Simulation summary

## SbSBr in Pnma
r²SCAN+rVV10 results
V_zz at the Sb nucleus: -22.3 ×10²¹ V/m²
electric field gradient asymmetry η at the antimony nucleus: 0.16
magnitude of the Sb quadrupole coupling constant: 292 MHz
position of the highest-frequency peak in the antimony NQR spectrum: 87.3 MHz
V_zz at the S nucleus: 6.18 ×10²¹ V/m²
electric field gradient asymmetry η at the sulfur nucleus: 0.95

## BaLaGaO4 in P2_1/m, no. 11
r²SCAN results
V_zz at the Ba nucleus: -11.9 ×10²¹ V/m²
electric field gradient asymmetry η at the barium nucleus: 0.25
magnitude of the Ba quadrupole coupling constant: 67.7 MHz
position of the highest-frequency peak in the barium NQR spectrum: 34.2 MHz
V_zz at the La nucleus: 13.1 ×10²¹ V/m²
electric field gradient asymmetry η at the lanthanum nucleus: 1

## KBr·H2O in Pmma, no. 51
r²SCAN+rVV10 results
V_zz at the K nucleus: -2.14 ×10²¹ V/m²
electric field gradient asymmetry η at the potassium nucleus: 0.22
magnitude of the K quadrupole coupling constant: 3.13 MHz
position of the highest-frequency peak in the potassium NQR spectrum: 1.57 MHz
V_zz at the O nucleus: -14.2 ×10²¹ V/m²
electric field gradient asymmetry η at the oxygen nucleus: 0.82

## Na4CdZnSi4O12 in C2, no. 5
r²SCAN results
V_zz at the Cd nucleus: -5.63 ×10²¹ V/m²
electric field gradient asymmetry η at the cadmium nucleus: 0.28
V_zz at the Zn nucleus: -1.92 ×10²¹ V/m²
electric field gradient asymmetry η at the zinc nucleus: 0.39
magnitude of the Zn quadrupole coupling constant: 5.66 MHz
position of the highest-frequency peak in the zinc NQR spectrum: 1.65 MHz

## Na4GeSe4·14H2O in C2, no. 5
r²SCAN+rVV10 results
V_zz at the Ge nucleus: 1.52 ×10²¹ V/m²
electric field gradient asymmetry η at the germanium nucleus: 0.48
magnitude of the Ge quadrupole coupling constant: 7.21 MHz
position of the highest-frequency peak in the germanium NQR spectrum: 1.18 MHz

## SrYInBr6 in P-31c, no. 163
r²SCAN+rVV10 results
V_zz at the Sr nucleus: 1.63 ×10²¹ V/m²
electric field gradient asymmetry η at the strontium nucleus: 0.00
magnitude of the Sr quadrupole coupling constant: 12.0 MHz
position of the highest-frequency peak in the strontium NQR spectrum: 2.00 MHz
V_zz at the Y nucleus: -0.062 ×10²¹ V/m²
electric field gradient asymmetry η at the yttrium nucleus: 0.00

## AlRhO2 in P6_3/mmc, no. 194
r²SCAN results
V_zz at the O nucleus: 5.25 ×10²¹ V/m²
electric field gradient asymmetry η at the oxygen nucleus: 0.00
magnitude of the O quadrupole coupling constant: 3.25 MHz
position of the highest-frequency peak in the oxygen NQR spectrum: 0.974 MHz

## BaPd3Bi in Imma
r²SCAN+rVV10 results
V_zz at the Ba nucleus: 3.29 ×10²¹ V/m²
electric field gradient asymmetry η at the barium nucleus: 0.77
magnitude of the Ba quadrupole coupling constant: 18.8 MHz
position of the highest-frequency peak in the barium NQR spectrum: 10.3 MHz
V_zz at the Bi nucleus: 27.4 ×10²¹ V/m²
electric field gradient asymmetry η at the bismuth nucleus: 0.24

## RaHfSi3O9 in P-6c2, no. 188
r²SCAN results
V_zz at the Ra nucleus: 33.7 ×10²¹ V/m²
electric field gradient asymmetry η at the radium nucleus: 0.00
V_zz at the Hf nucleus: -1.34 ×10²¹ V/m²
electric field gradient asymmetry η at the hafnium nucleus: 0.00
magnitude of the Hf quadrupole coupling constant: 109 MHz
position of the highest-frequency peak in the hafnium NQR spectrum: 23.3 MHz

## Ba2AuZn in R3m, no. 160
r²SCAN+rVV10 results
V_zz at the Zn nucleus: 7.27 ×10²¹ V/m²
electric field gradient asymmetry η at the zinc nucleus: 0.00
magnitude of the Zn quadrupole coupling constant: 21.4 MHz
position of the highest-frequency peak in the zinc NQR spectrum: 6.43 MHz

## Ba6RhPtAg in P-31c, no. 163
r²SCAN results
V_zz at the Ag nucleus: -0.74 ×10²¹ V/m²
electric field gradient asymmetry η at the silver nucleus: 0.00

## Zn4Si2O7(OH)2 in Cm, no. 8
r²SCAN results
V_zz at the Si nucleus: 1.39 ×10²¹ V/m²
electric field gradient asymmetry η at the silicon nucleus: 0.25

## Mn4GeC2As in P-6m2, no. 187
r²SCAN results
V_zz at the Ge nucleus: -12.9 ×10²¹ V/m²
electric field gradient asymmetry η at the germanium nucleus: 0.00
magnitude of the Ge quadrupole coupling constant: 61.0 MHz
position of the highest-frequency peak in the germanium NQR spectrum: 10.2 MHz
V_zz at the C nucleus: 0.49 ×10²¹ V/m²
electric field gradient asymmetry η at the carbon nucleus: 0.00

## Tl2Ni2TeO6 in C2/m, no. 12
r²SCAN+U results
V_zz at the Tl nucleus: -7.99 ×10²¹ V/m²
electric field gradient asymmetry η at the thallium nucleus: 0.25
V_zz at the Ni nucleus: 0.51 ×10²¹ V/m²
electric field gradient asymmetry η at the nickel nucleus: 0.28
magnitude of the Ni quadrupole coupling constant: 2.02 MHz
position of the highest-frequency peak in the nickel NQR spectrum: 1.02 MHz

## MnIr3 in I4/mmm
r²SCAN results
V_zz at the Mn nucleus: -0.76 ×10²¹ V/m²
electric field gradient asymmetry η at the manganese nucleus: 0.00
magnitude of the Mn quadrupole coupling constant: 6.06 MHz
position of the highest-frequency peak in the manganese NQR spectrum: 1.82 MHz

## Tutton salt Cs2Cr(SO4)2·6H2O
r²SCAN+U results
V_zz at the Cs nucleus: 2.48 ×10²¹ V/m²
electric field gradient asymmetry η at the cesium nucleus: 0.48
magnitude of the Cs quadrupole coupling constant: 0.205 MHz
position of the highest-frequency peak in the cesium NQR spectrum: 0.043 MHz
V_zz at the Cr nucleus: -5.79 ×10²¹ V/m²
electric field gradient asymmetry η at the chromium nucleus: 0.25

## CoTeI in Pmmn, no. 59
r²SCAN+rVV10 results
V_zz at the I nucleus: -28.9 ×10²¹ V/m²
electric field gradient asymmetry η at the iodine nucleus: 0.04
magnitude of the I quadrupole coupling constant: 480 MHz
position of the highest-frequency peak in the iodine NQR spectrum: 144 MHz

## SrLaAuSe3 in Cmcm, no. 63
r²SCAN+rVV10 results
V_zz at the Sr nucleus: -2.80 ×10²¹ V/m²
electric field gradient asymmetry η at the strontium nucleus: 0.26
magnitude of the Sr quadrupole coupling constant: 20.6 MHz
position of the highest-frequency peak in the strontium NQR spectrum: 3.42 MHz
V_zz at the La nucleus: 2.40 ×10²¹ V/m²
electric field gradient asymmetry η at the lanthanum nucleus: 0.27

## La2SnCl2 in P-3m1, no. 164
r²SCAN+rVV10 results
V_zz at the La nucleus: 1.52 ×10²¹ V/m²
electric field gradient asymmetry η at the lanthanum nucleus: 0.00
magnitude of the La quadrupole coupling constant: 7.57 MHz
position of the highest-frequency peak in the lanthanum NQR spectrum: 1.62 MHz
V_zz at the Sn nucleus: -1.37 ×10²¹ V/m²
electric field gradient asymmetry η at the tin nucleus: 0.00

## KPdPSe4 in I4/mcm
r²SCAN+rVV10 results
V_zz at the Se nucleus: 39.5 ×10²¹ V/m²
electric field gradient asymmetry η at the selenium nucleus: 0.82

## Co2V3W(PO4)6 in P1
r²SCAN+U results
V_zz at the W nucleus: -35.0 ×10²¹ V/m²
electric field gradient asymmetry η at the tungsten nucleus: 0.04

## Ba6Rh2P in C2/m, no. 12
r²SCAN+rVV10 results
V_zz at the Rh nucleus: -6.80 ×10²¹ V/m²
electric field gradient asymmetry η at the rhodium nucleus: 0.63
V_zz at the P nucleus: -0.60 ×10²¹ V/m²
electric field gradient asymmetry η at the phosphorus nucleus: 0.30

## Zn4P6N12Se in I-43m, no. 217
r²SCAN results
V_zz at the Zn nucleus: -1.16 ×10²¹ V/m²
electric field gradient asymmetry η at the zinc nucleus: 0.00
magnitude of the Zn quadrupole coupling constant: 3.43 MHz
position of the highest-frequency peak in the zinc NQR spectrum: 1.03 MHz
V_zz at the P nucleus: -0.77 ×10²¹ V/m²
electric field gradient asymmetry η at the phosphorus nucleus: 0.00

## ZrRhPtGa in I-4m2, no. 119
r²SCAN results
V_zz at the Ga nucleus: 2.60 ×10²¹ V/m²
electric field gradient asymmetry η at the gallium nucleus: 0.00
magnitude of the Ga quadrupole coupling constant: 10.7 MHz
position of the highest-frequency peak in the gallium NQR spectrum: 5.37 MHz